tetragonal Nb2MoRu in P4/mmm by PET-MAD-S 1.6 (machine-learned potential) -> shear modulus (Hill average) 80.72 GPa, Young's modulus (Hill average) 210.3 GPa, elastic constant C11 349.0 GPa, elastic constant C12 104.4 GPa, elastic constant C13 89.11 GPa, elastic constant C33 338.2 GPa
monoclinic BaAlSiH in Cm by DFT-PBEsol -> shear modulus (Hill average) 41.42 GPa, Young's modulus (Hill average) 98.75 GPa, highest zone-centre vibration of the computed cell 1238 cm⁻¹, Poisson's ratio (Hill average) 0.192, longitudinal speed of sound in a polycrystal 5.242 km/s, transverse speed of sound in a polycrystal 3.236 km/s